Calculated properties

We ran r2SCAN+rVV10 on the (101) surface of AgIn3Sb2Te2 (space group P-4m2) (ending in Ag over Te) and found that its work function is 4.82 eV.

When intermetallic Co$_{2}$HfGa (1 1 1) (space group Fm$\bar{3}$m) (outermost layer a half layer of Hf, subsurface Co) is calculated with r2SCAN, the work function is 3.19 eV.

We ran r2SCAN on the (1 0 2) surface plane of zirconium copper hydride ZrCuH (space group P4/nmm) and found that its work function is 3.99 eV.

We ran r2SCAN on the (10$\bar{1}$4) surface plane of tantalum hydride Ta$_{2}$H$_{3}$ (space group R$\bar{3}$c) and found that its work function is 4.39 eV.